Computed values

Q: What does r²SCAN+U give for a (011) slab of kotoite-type Mn₃(BO₃)₂ (top layer O, then MnO)?
A: The surface energy is 0.63 J/m².

Task: estimate the r²SCAN result for LaF2 [I4/mmm].
Answer: largest atomic moment 0.19 μB, magnetisation 0.00 T, size of the spin polarisation at Fermi level 0.00 % and lead of parallel spins over the best other order -5 meV per magnetic atom

Q: What does r²SCAN give for a (11-1) slab of monoclinic SrY₂RhO₆ [P2₁/c, No. 14] (top layer O, then Y₂O and O, from the bulk band edges)?
A: The surface electron affinity is 2.86 eV.

Q: What does r²SCAN+rVV10 give for orthorhombic C₂H₂BrN₃ [Pbca, No. 61]?
A: The electron mass (along c) is 1.9 m_e, the electron mass (along a) is 8.4 m_e and the electron mass (along b) is 32 m_e.